Simulation summary

With r²SCAN+U shifted to the HSE06 gap, we obtain for As2 Ni1 O6 [P-31m, No. 162] a long-wavelength refractive index of 1.94, an optical dielectric constant of 3.75, a refractive index at a wavelength of 589 nm of 1.96, a long-wavelength birefringence of 0.063, a 589 nm birefringence of 0.064 and a Vd of 48.

Calculations on Mg1 Po2 Rb2 [Ibam, No. 72] with r²SCAN+rVV10 shifted to the HSE06 gap yield a long-wavelength refractive index of 2.20, an optical dielectric constant of 4.84, a refractive index at a wavelength of 589 nm of 2.41, a long-wavelength birefringence of 0.053, a 589 nm birefringence of 0.071 and a lowest photon energy with direct absorption coefficient α_dir ≥ 1 μm⁻¹ of 2.42 eV.

With r²SCAN+rVV10 shifted to the HSE06 gap, we obtain for C22H14N4O4 [P-1] a long-wavelength refractive index of 2.20, an optical dielectric constant of 4.82, a refractive index at a wavelength of 589 nm of 2.69, a long-wavelength birefringence of 1.296, a 589 nm birefringence of 2.135 and a lowest photon energy with direct absorption coefficient α_dir ≥ 1 μm⁻¹ of 1.99 eV.

Calculations on bartelkeite (PbFeGe3O7(OH)2·H2O) with r²SCAN+U shifted to the HSE06 gap yield a long-wavelength refractive index of 1.88, an optical dielectric constant of 3.53, a refractive index at a wavelength of 589 nm of 1.92, a long-wavelength birefringence of 0.027, a 589 nm birefringence of 0.034 and a Vd of 31.

Calculations on Br2 Cl2 Cu1 K2 [Cmmm, No. 65] with r²SCAN+rVV10 shifted to the HSE06 gap yield a long-wavelength refractive index of 1.76, an optical dielectric constant of 3.08, a refractive index at a wavelength of 589 nm of 1.89, a long-wavelength birefringence of 0.269, a 589 nm birefringence of 0.435 and a lowest photon energy with direct absorption coefficient α_dir ≥ 1 μm⁻¹ of 2.56 eV.

As measured, Y2S3 (P21/m) has a refractive index of 2.61 (at 589 nm, only one index listed). Calculations on Y2S3 (yttrium sulfide) [Pnma, No. 62] with r²SCAN shifted to the HSE06 gap yield a long-wavelength refractive index of 2.63, an optical dielectric constant of 6.92, a refractive index at a wavelength of 589 nm of 2.91, a long-wavelength birefringence of 0.064, a 589 nm birefringence of 0.132 and a lowest photon energy with direct absorption coefficient α_dir ≥ 1 μm⁻¹ of 2.14 eV.

With r²SCAN+rVV10 shifted to the HSE06 gap, we obtain for RbAgCaCl4 (rubidium silver calcium chloride) [P21/m, No. 11] a long-wavelength refractive index of 1.71, an optical dielectric constant of 2.93, a refractive index at a wavelength of 589 nm of 1.74, a long-wavelength birefringence of 0.046, a 589 nm birefringence of 0.049 and a Vd of 42.

Calculations on RbCu2AuS2 (rubidium copper gold sulfide) [C2/m, No. 12] with r²SCAN+rVV10 shifted to the HSE06 gap yield a long-wavelength refractive index of 2.36, an optical dielectric constant of 5.59, a refractive index at a wavelength of 589 nm of 2.61, a long-wavelength birefringence of 0.407, a 589 nm birefringence of 0.635 and a lowest photon energy with direct absorption coefficient α_dir ≥ 1 μm⁻¹ of 2.63 eV.

Calculations on C4H4Mo2N2O6 [Pbca, No. 61] with r²SCAN+rVV10 shifted to the HSE06 gap yield a long-wavelength refractive index of 2.13, an optical dielectric constant of 4.55, a refractive index at a wavelength of 589 nm of 2.24, a long-wavelength birefringence of 0.046, a 589 nm birefringence of 0.105 and a lowest photon energy with direct absorption coefficient α_dir ≥ 1 μm⁻¹ of 3.02 eV.

Calculations on RbAuBr3 (rubidium gold bromide) [C2/m, No. 12] with r²SCAN+rVV10 shifted to the HSE06 gap yield a long-wavelength refractive index of 3.02, an optical dielectric constant of 9.11, a long-wavelength birefringence of 1.574, a 589 nm birefringence of 0.945 and a lowest photon energy with direct absorption coefficient α_dir ≥ 1 μm⁻¹ of 0.86 eV.

Calculations on Tl2Ac2HfS6 (thallium actinium hafnium sulfide) [C2/m, No. 12] with r²SCAN+rVV10 shifted to the HSE06 gap yield a long-wavelength refractive index of 2.46, an optical dielectric constant of 6.08, a refractive index at a wavelength of 589 nm of 2.65, a long-wavelength birefringence of 0.057, a 589 nm birefringence of 0.108 and a lowest photon energy with direct absorption coefficient α_dir ≥ 1 μm⁻¹ of 2.97 eV.

Calculations on FrPaB2O6 [Pmn21] with r²SCAN shifted to the HSE06 gap yield a long-wavelength refractive index of 1.70, an optical dielectric constant of 2.88, a refractive index at a wavelength of 589 nm of 1.72, a long-wavelength birefringence of 0.028, a 589 nm birefringence of 0.030 and a Vd of 45.

Calculations on Gd3SbO3 [C2/m] with r²SCAN shifted to the HSE06 gap yield a long-wavelength refractive index of 2.93, an optical dielectric constant of 8.61, a refractive index at a wavelength of 589 nm of 3.07, a long-wavelength birefringence of 0.614, a 589 nm birefringence of 0.479 and a lowest photon energy with direct absorption coefficient α_dir ≥ 1 μm⁻¹ of 1.24 eV.

With r²SCAN+U shifted to the HSE06 gap, we obtain for SrCoF5 (strontium cobalt fluoride) [C2/c, No. 15] a long-wavelength refractive index of 1.49, an optical dielectric constant of 2.21, a refractive index at a wavelength of 589 nm of 1.51, a long-wavelength birefringence of 0.089, a 589 nm birefringence of 0.103 and a Vd of 36.

Calculations on C4H8N2O2 [Pbca, No. 61] with r²SCAN+rVV10 shifted to the HSE06 gap yield a long-wavelength refractive index of 1.63, an optical dielectric constant of 2.64, a refractive index at a wavelength of 589 nm of 1.64, a long-wavelength birefringence of 0.252, a 589 nm birefringence of 0.273 and a Vd of 47.

With r²SCAN+U shifted to the HSE06 gap, we obtain for wolframite-type NiMoO4 a long-wavelength refractive index of 2.47, an optical dielectric constant of 6.08, a refractive index at a wavelength of 589 nm of 2.61, a long-wavelength birefringence of 0.184, a 589 nm birefringence of 0.228 and a Vd of 13.